Q: What does r²SCAN+rVV10 give for SrSbI [P4/nmm]?
A: The width of the clear window above the lowest plasmon is 0.21 eV, the width of the hyperbolic range of photon energy is 2.03 eV, the chroma C* is 51, the lightness L* is 73, the redness a* is 8 and the yellowness b* is 50.

Q: What does r²SCAN give for Li₃MgPd₂Ge₂ [No. 115]?
A: The width of the clear window above the lowest plasmon is 0.00 eV, the width of the hyperbolic range of photon energy is 0.00 eV, the chroma C* is 73, the lightness L* is 85, the redness a* is 3 and the yellowness b* is 73.

Task: estimate the r²SCAN result for K₆HCl₃ [No. 156].
Answer: width of the clear window above the lowest plasmon 3.25 eV, width of the hyperbolic range of photon energy 0.46 eV, chroma C* 84, lightness L* 53, redness a* 16 and yellowness b* 82

Task: estimate the r²SCAN+rVV10 result for Y₆B₇F₆ [No. 38].
Answer: width of the clear window above the lowest plasmon 0.00 eV, width of the hyperbolic range of photon energy 1.48 eV, chroma C* 12, lightness L* 63, redness a* -11 and yellowness b* -6